First-principles data

r²SCAN+rVV10 predicts that Eu<sub>3</sub>Bi<sub>2</sub>S<sub>4</sub>F<sub>4</sub> (I4/mmm) has a Eu 5d partial density of states at the Fermi level per eV per Eu atom of 0.024, a Eu 4f partial density of states at the Fermi level per eV per Eu atom of 4.12, a Bi 6s partial density of states at the Fermi level per eV per Bi atom of 0.006, a Bi 6p partial density of states at the Fermi level per eV per Bi atom of 0.55, a S 3p partial density of states at the Fermi level per eV per S atom of 0.059 and a F 2p partial density of states at the Fermi level per eV per F atom of 0.032.
DFT (r2SCAN) predicts that ordered Mg<sub>0.2</sub>Zn<sub>0.8</sub>S<sub>0.2</sub>Te<sub>0.8</sub> (I-4m2) (+3% strain applied along the [110] axis) has a m<sub>e</sub>* of 0.15 mₑ.
r²SCAN+rVV10 predicts that B3N3H3F3 (R-3c) has a mean net atomic charge of B from Bader analysis of 2.37 e, a mean net atomic charge of N from Bader analysis of -1.97 e, a mean net atomic charge of H from Bader analysis of 0.46 e and a mean net atomic charge of F from Bader analysis of -0.86 e.
DFT (r2SCAN) gives La<sub>2</sub>Pd<sub>3</sub>Sb (P6<sub>3</sub>/mmc) a La 5d partial density of states at the Fermi level per eV per La atom of 0.26, a La 4f partial density of states at the Fermi level per eV per La atom of 0.033, a Pd 4d partial density of states at the Fermi level per eV per Pd atom of 0.19, a Sb 5s partial density of states at the Fermi level per eV per Sb atom of 0.005 and a Sb 5p partial density of states at the Fermi level per eV per Sb atom of 0.13.
DFT (r2SCAN) predicts that the (11-20) face of Zr<sub>4</sub>C<sub>3</sub>P (R-3m) (6.7 Å thin film) has an electron work function of 3.30 eV.
DFT (r2SCAN) predicts that the (001) face of HfHg (P2<sub>1</sub>/m) has an E<sub>surf</sub> of 0.44 J/m^2.
rSCAN predicts that InBPSb (P3m1) (under uniaxial strain of -3.6% in the [1-100] direction, other dimensions fixed) (remark: doubtful: the gap is so narrow that the bands may be crossed or inverted) has a calculated direct band gap of 0.733 eV.
DFT (r2SCAN) predicts that Y<sub>6</sub>P<sub>5</sub>Br (C2/m) has an E<sub>f</sub> of -1.86 eV/atom.
PET-OMAD-S (machine-learned potential) predicts that ordered In<sub>0.5</sub>Ga<sub>0.5</sub>P<sub>0.75</sub>As<sub>0.25</sub> (R3m) has an atomic volume of 23.4 Å³/atom.
hybrid DFT (HSE06) predicts that Cs<sub>4</sub>PuCl<sub>7</sub> (C2/m) has a calculated minimum direct band gap of 3.66 eV.
r²SCAN+U predicts that grattarolaite (Fe3O3(PO4)) (R3m) has an EFG V<sub>zz</sub> (Fe) of -6.41 ×10²¹ V/m², a η of the EFG at Fe of 0.02, an EFG V<sub>zz</sub> (P) of 2.15 ×10²¹ V/m² and a η of the EFG at P of 0.00.
r²SCAN+rVV10 predicts that InGeF<sub>6</sub> (R-3) has a ħω_p,a of 0.80 eV, a Drude plasma frequency for E ∥ b of 0.80 eV, a c-axis plasma frequency of 0.88 eV and an intraband plasma frequency maximised over crystal directions of 0.88 eV.
r²SCAN+U predicts that SrLaNiO<sub>4</sub> (I4mm) has a G-modulus of 77.2 GPa, a Young's modulus of elasticity of 197 GPa, a Poisson's ratio of 0.28, a volumetric mass density of 6.37 g/cm³, an inverse volume compressibility of 146 GPa and a universal anisotropy of 0.11.
DFT (r2SCAN) gives ordered Cs<sub>0.5</sub>Rb<sub>0.5</sub>HgF<sub>4</sub> (I-4) a net magnetic moment μ of 0.00 Bohr magnetons per atom.
DFT (r2SCAN) predicts that La2YScS4 (P2/m) has a density of states at the Fermi level of 0.46 per eV per atom.
DFT (r2SCAN) predicts that Nb3Mo2Ru (P4/mmm) has an E<sub>f</sub> of -0.21 eV/atom.
WC predicts that Nb<sub>5</sub>Ru (P4/mmm) (remark: doubtful: it includes the strain energy of another functional's geometry) has an E<sub>f</sub> of -0.13 eV/atom.
r²SCAN with HSE06 band edges gives a zirconium-for-lanthanum substitution in La<sub>4</sub>Si<sub>2</sub>O<sub>7</sub>Se<sub>3</sub> (I4<sub>1</sub>/amd) (16h site at (0, 0.01, 0.33), under the most favorable growth conditions for the defect) an E<sub>f</sub>(q = 0, E<sub>F</sub> = E<sub>VBM</sub>) of 2.27 eV, an E<sub>f</sub>(q = -1, E<sub>F</sub> = E<sub>VBM</sub>) of 4.86 eV, an E<sub>f</sub>(q = -2, E<sub>F</sub> = E<sub>VBM</sub>) of 7.95 eV and an E<sub>f</sub>(q = -3, E<sub>F</sub> = E<sub>VBM</sub>) of 11.56 eV.
r²SCAN shifted to the HSE06 gap predicts that Rb<sub>6</sub>Ge<sub>2</sub>O<sub>7</sub> (P2<sub>1</sub>/c) has a b-axis refractive index at 589 nm of 1.65, a n (λ = 589 nm, E nearly ⊥ ab) of 1.66 and a real part of the refractive index at 589 nm with the electric field 7° off the a axis of 1.67.
r²SCAN shifted to the HSE06 gap predicts that Li<sub>2</sub>PbTa<sub>2</sub>O<sub>7</sub> (I4/mmm) has a refractive index in the long-wavelength limit of 2.15, an electronic contribution to the dielectric constant of 4.63, a real refractive index (589 nm) of 2.21, a zero-frequency electronic birefringence Δn(0) of 0.000, an optical birefringence at 589 nm of 0.008 and an Abbe coefficient of 28.
GW (G0W0@r²SCAN) predicts that ordered Hg<sub>0.2</sub>Zn<sub>0.8</sub>Se<sub>0.4</sub>Te<sub>0.6</sub> (R3m) (+2.4% strain applied along the [11-20] axis) has a calculated direct band gap of 0.617 eV.
DFT (r2SCAN) predicts that Au<sub>2</sub>Zn<sub>3</sub>Sn<sub>2</sub> (P6<sub>3</sub>/mmc) has a density of states at the Fermi level of 0.35 per eV per atom.
DFT (r2SCAN) gives V<sub>4</sub>CSe<sub>5</sub> (C2/m) a mean net atomic charge of V from Bader analysis of 1.40 e, a mean net atomic charge of C from Bader analysis of -1.81 e and a mean net atomic charge of Se from Bader analysis of -0.76 e.
r²SCAN+rVV10 predicts that Cs<sub>5</sub>CuP<sub>2</sub> (P6<sub>3</sub>/mmc) has an average Bader volume per Cs atom of 39.3 Å³, an average Bader volume per Cu atom of 23.4 Å³ and an average Bader volume per P atom of 42.1 Å³.